Simulation summary

1. Sc3InN4 (space group R-3m): GGA-PBEsol volume of the unit cell (hexagonal axes, 24 atoms) 276.9 Å³, volume per atom 11.54 Å³
2. Ba2SnOS3 (space group Ama2): r2SCAN+rVV10 volume of the conventional unit cell 736.1 Å³, number of atoms in the cell 28, volume per atom 26.29 Å³
3. Au2Sb (space group Fm-3m): GGA-PBEsol cell volume (Z = 4) 269.7 Å³
4. Mn3MoO6 (space group R-3m): r2SCAN+U unit cell volume (hexagonal axes, Z = 6) 948.0 Å³